First-principles data

With r²SCAN, we obtain for MnAuCoGe (No. 216) (remark: another spin order may be lower) a total magnetic moment of 6.20 μB/formula unit. Calculations on Zr4Mn2In5 (No. 10) with PBE yield a net magnetic moment of 2.38 μB per formula unit. With r²SCAN+U, we obtain for orthorhombic perovskite NaCoF3 a net magnetic moment of 0.00 μB per formula unit. With r²SCAN+U, we obtain for Li3Ni5FeO9 (C2/m) (remark: the magnetic order is undecided) a total magnetic moment per formula unit of 9.0 μB.